crystal; symmetry; system; theory; result
monoclinic ferric niobate; P2/c, monoclinic; T/K = 300; r²SCAN+U; "lattice thermal conductivity 8.0 W/(m K); isotopically pure lattice thermal conductivity 8.0 W/(m K); lattice thermal conductivity in 100 nm grains 5.6 W/(m K); lattice thermal diffusivity 2.8 mm²/s; isochoric heat capacity 2.86 MJ/(m³ K); heat capacity weighted anharmonic linewidth percent of frequency 2.1"
Ca2MgCu3Sn4; P-4m2, tetragonal; -; r²SCAN; "unscreened plasma energy of free electrons 4.60 eV; least unscreened plasma energy over polarisations 3.26 eV; lowest plasmon 12.90 eV; sunlight absorbed by an opaque piece 43 %; daylight through a 10 nm film 29 %; width of hyperbolic range 0.00 eV"